According to r2SCAN+rVV10, TlYO<sub>2</sub> (thallium yttrium oxide) (space group R-3m, rhombohedral) has a cell volume (hexagonal axes, 12 atoms) of 199.7 Å³ and a volume per atom of 16.64 Å³.
According to SevenNet-0 (machine-learned potential), B3 AlP has a cell volume of 166.7 Å³ and a number of atoms in the cell of 8.
At the SOGGA level, HfZnNiAl intermetallic (space group P6<sub>3</sub>mc, hexagonal) shows a unit cell volume (Z = 2) of 118.6 Å³.
At the PET-OMat-S (machine-learned potential) level, Mn<sub>2</sub>Co<sub>3</sub>Sn intermetallic (space group Cmmm, orthorhombic) shows a cell volume of 153.9 Å³ and a number of atoms in the cell of 12.